## FeSi2 (Cmce)
r²SCAN results
theoretical density: 5.08 g/cm³
energy above the convex hull of competing phases: -98 meV atom⁻¹
atomization energy per atom: 4.95 eV/atom
expt.: density = 4.74 g/cm³

## C11H12N4S2 (P-1)
HSE results
theoretical electronic band gap: 2.8 eV

## C11H19NO4 (P1)
r2SCAN+rVV10 results
average atomic basin volume of carbon from Bader analysis: 7.6 Å3
average atomic basin volume of hydrogen from Bader analysis: 6.3 Å3
average atomic basin volume of oxygen from Bader analysis: 16.6 Å3
average atomic basin volume of nitrogen from Bader analysis: 11.1 Å3

## diamond (carbon), pair made of tin at a substitutional site and germanium at a substitutional site (SnC–GeC)
r²SCAN results
remark: Ge_C–Sn_C(+1) may not be converged; Ge_C–Sn_C(0) may not be converged
ε(+1/0) − Ev: 0.96 eV